Calculated properties

[r2SCAN meta-GGA] Ca3MgNb2O9 (space group P21/c): cell volume = 715.2 Å³, number of formula units Z = 4
[HSE06 hybrid DFT] OsRh2Ta (space group P4/mmm): cell volume = 57.61 Å³, number of formula units Z = 1
[r2SCAN meta-GGA] In2La9Sc (space group P4/mmm): cell volume = 398.0 Å³, number of atoms in the cell = 12
[WC] AuRh (space group I41/amd): cell volume (Z = 4) = 125.1 Å³
[GGA-PBEsol] AsCdCs (space group P4/nmm): cell volume = 183.8 Å³, number of atoms in the cell = 6
[optB88-vdW] YAlCl6 (space group C2): cell volume (16 atoms) = 408.7 Å³
[r2SCAN meta-GGA] Lu2Co3Si5 (space group C2/c): cell volume = 563.2 Å³, number of atoms in the cell = 40
[GGA-PBE] CoFe2O4 (space group Fd-3m): cell volume (56 atoms) = 538.8 Å³
[GGA-PBE] MgZnO2 (space group R-3m): cell volume (hexagonal axes) = 237.5 Å³, number of formula units Z = 6
[r2SCAN meta-GGA] F16Ge7 (space group Cc): cell volume = 1389 Å³, number of atoms in the cell = 92
[r2SCAN+rVV10] HHf20KTe8 (space group P1): cell volume = 729.0 Å³, number of atoms in the cell = 30
[PET-OMat-S (machine-learned potential)] A15 AuV3: cell volume = 115.7 Å³, number of formula units Z = 2
[r2SCAN meta-GGA] C3SbTi4 (space group R-3m): cell volume (hexagonal axes) = 303.2 Å³, number of formula units Z = 3, volume per atom = 12.63 Å³
[r2SCAN+U] CrFeLi2O4 (space group R-3m): cell volume (hexagonal axes) = 214.6 Å³, number of atoms in the cell = 24, volume per atom = 8.940 Å³
[DFT-LDA] CaMg2PAs (space group P3m1): cell volume (5 atoms) = 106.3 Å³
[r2SCAN+D3(BJ)-ATM] Ba4Cu (space group Pm-3m): cell volume = 271.7 Å³, number of formula units Z = 1
[GGA-PBE] AlAs6In7P2 (space group Pm): cell volume = 447.4 Å³, number of formula units Z = 1
[r2SCAN meta-GGA] Al2AuCrIr2Ti2 (space group P-4m2): cell volume (8 atoms) = 116.2 Å³
[HSE06+D3] As4CsGaSi2 (space group I-4m2): cell volume (Z = 2) = 382.4 Å³
[r2SCAN+rVV10] BrCoO (space group Pmmn): cell volume (6 atoms) = 92.35 Å³, volume per atom = 15.39 Å³
[GGA-PBEsol] Ca2InLaS4 (space group P2/m): cell volume = 196.2 Å³, number of atoms in the cell = 8
[r2SCAN meta-GGA] AsHfRbS (space group Pmmn): cell volume = 245.5 Å³, number of formula units Z = 2
[r2SCAN meta-GGA] CeF2O (space group Pna21): cell volume (16 atoms) = 209.1 Å³
[PET-OMAD-S (machine-learned potential)] CaPd4Zn2 (space group I4/mmm): cell volume = 223.9 Å³, number of formula units Z = 2